First-principles data

Formula  Space group  Functional  Result
Ca2ZnP2  No. 194  r²SCAN  electron eff. mass (ab plane) 0.69 m₀; electron effective mass along the c axis 0.25 m₀
CsRb2VO4  No. 31  r²SCAN  electron m* (∥ a) 0.67 m₀; b-axis electron effective mass 0.76 m₀; electron effective mass along the c axis 0.83 m₀